We ran DFT (LDA) on Cd2ZnS2Te (Imm2) and found that its average volume per atom is 24.6 Å³ per atom.
We ran DFT-r2SCAN on Ti6C3O2N (C2/m) and found that its Im ε_inter at ħω = 0.5 eV is 103, its Im ε_inter at ħω = 0.75 eV is 49, its Im ε_inter at ħω = 1 eV is 19, its Im ε_inter at ħω = 1.25 eV is 14, its Im ε_inter at ħω = 1.5 eV is 12 and its Im ε_inter at ħω = 2 eV is 5.8.
When Ba2MgTe3 (Pnma) is calculated with r2SCAN+rVV10, the average Bader charge of Ba is 1.42 e, the average Bader charge of Mg is 1.60 e and the average Bader charge of Te is -1.48 e.
When NiSb(PO4)2 (P21/m) is calculated with r2SCAN+U, the modulus of elasticity in shear is 41.3 GPa, the modulus of elasticity is 99.5 GPa, the Poisson ratio is 0.21, the ρ is 4.28 g cm⁻³, the bulk modulus B is 56.2 GPa and the A_U is 0.25.
We ran r2SCAN+rVV10 shifted to the HSE06 gap on RbLi2ScSb2 (P-3m1) and found that its ordinary index n_o at 589 nm (E ⊥ c) is 3.24 and its index of refraction for c-polarized light (589 nm) is 2.80.
We ran DFT-r2SCAN on RbPtO2 (Cmcm) and found that its rubidium electric field gradient (V_zz) is -2.53 ×10²¹ V/m², its electric field gradient asymmetry η at the rubidium nucleus is 0.66, its Rb quadrupolar coupling constant C_Q (absolute value) is 8.18 MHz, its position of the highest-frequency peak in the rubidium NQR spectrum is 4.38 MHz, its oxygen electric field gradient (V_zz) is 4.57 ×10²¹ V/m² and its electric field gradient asymmetry η at the oxygen nucleus is 0.26.
When Li2PO2N (Cmc21) (evaluated at temperature T = 600 K) is calculated with DFT-r2SCAN, the κ_L along a in a single 100 nm grain is 5.0 W/(m·K), the intragrain lattice thermal conductivity along b for a grain size of 100 nm is 6.0 W/(m·K) and the κ_L along c in a single 100 nm grain is 8.5 W/(m·K).
We ran MGGAC on Pt4I3Br5 (P1) and found that its computed bandgap energy is 1.88 eV.
When FrV2Cl8 (C2/m) is calculated with r2SCAN+U+rVV10, the V-site μ_spin magnitude (incl. SOC) is 1.32 μ_B and the spin contribution to the total magnetic moment with SOC is 3.00 μB per formula unit.
When CsCuCrTe2Se (P21/m) is calculated with r2SCAN+rVV10, the magnetic moment per atom is 0.45 μB/atom.
We ran DFT-PBEsol on the neutral V_Zn defect (site 2 of 2) in MgSnZn2O4 (Cm) (pure-element reservoirs, 32-atom supercell) and found that its E_f is 0.86 eV.
When a (10-10)-oriented Mn2Ge surface (P63/mmc) (top layer half a plane of MnGe, then 2 Mn) is calculated with DFT-r2SCAN, the vacuum work function is 4.22 eV.
When AgIn6Sn (P-1) is calculated with DFT-r2SCAN, the elastic tensor component C24 is 6.5 GPa, the elastic tensor component C25 is -1.8 GPa, the elastic tensor component C26 is 0.3 GPa, the elastic tensor component C34 is 1.5 GPa, the elastic tensor component C35 is -1.2 GPa and the elastic tensor component C36 is 0.1 GPa.
We ran r2SCAN+D4 on Sb4Te3 (R-3m) and found that its ρ is 6.36 g cm⁻³, its energy above the convex hull of competing phases is 7 meV per atom and its N(E_F) is 0.03 per eV per atom.
When Sr4CdO5 (I4/mmm) is calculated with MACE-MPA-0 (machine-learned potential), the single-crystal elastic constant C44 is 54.31 GPa, the Hill-averaged Poisson ratio is 0.237, the polycrystalline longitudinal sound velocity is 5.505 km s⁻¹, the polycrystalline transverse sound velocity is 3.231 km s⁻¹ and the θ_D from elastic constants is 416.5 K.
When Zr4AlSnC2 (P-6m2) is calculated with DFT-r2SCAN, the computed electronic band gap E_g with SOC included is 0.00 eV.
We ran DFT-HSE06 on SrAgO2 (P4/mmm) (remark: without LO-TO splitting) and found that its top zone-centre optical mode is 557 cm-1.
When ZrTa2C2 (R-3m) is calculated with DFT-r2SCAN, the magnetic moment per atom is 0.00 μB/atom.
We ran r2SCAN + SOC on holes in AgHgSbSe2 (P21/m) (remark: The undoped crystal's own electrons and holes change the coefficient by 10 μV/K or more up to 10¹⁸ per cm³ at 300 K, up to 10¹⁹ at 600 K and up to 10²⁰ at 900 K, and the second set's often at heavier doping and lower temperature too. Those values, of which some even have their sign reversed, hang on the gap, and on giving electrons and holes the same relaxation time. r2SCAN usually makes a gap too narrow. HSE06 gives these bands a gap of 0.33 eV) and found that its max. power factor/τ (Seebeck magnitude ≥ 100 μV/K, T = 300 K) is 8.7 ×10¹⁰ W/(m K² s) and its max. power factor/τ (Seebeck magnitude ≥ 100 μV/K, T = 600 K) is 37 ×10¹⁰ W/(m K² s).
When BaGe7P12 (R-3) is calculated with r2SCAN + SOC (remark: The undoped crystal's own electrons and holes change the coefficient by 10 μV/K or more up to 10¹⁸ per cm³ at 900 K, and the second set's often at heavier doping and lower temperature too. Those values hang on the gap, and on giving electrons and holes the same relaxation time. r2SCAN usually makes a gap too narrow. HSE06 gives these bands a gap of 1.62 eV), the thermoelectric power of the undoped crystal at 900 K is 102 uV/K.
When the Zn_i defect in Zn3BeSe4 (I-42m) is calculated with r2SCAN with HSE06 band edges, the transition level ε(2+/+) measured from the VBM is 2.00 eV, the transition level ε(2+/+) measured down from the CBM is 0.97 eV, the transition level ε(+/0) measured from the VBM is 2.07 eV and the transition level ε(+/0) measured down from the CBM is 0.91 eV.
We ran r2SCAN+rVV10 on GaGeS (R-3m) and found that its bulk modulus B is 36.4 GPa.
We ran DFT-r2SCAN on Sr2CaSnSe4 (P2/m) and found that its ΔE_f is -1.84 eV/atom.
When SnGe2Si2 (Imm2) (+1.5% uniaxial strain parallel to [100]) is calculated with DFT-PBEsol, the computed bandgap energy is 0.00 eV.